Within PET-OMAD-S (machine-learned potential), hcp K (P63/mmc) is found to have a lowest Γ-point phonon frequency excluding acoustic modes (imaginary reported as negative) of 30.66 cm⁻¹.